Computed values

We ran optB86b-vdW on enargite-type Cu3PS4 and found that its conventional cell volume (16 atoms) is 276.6 Å³.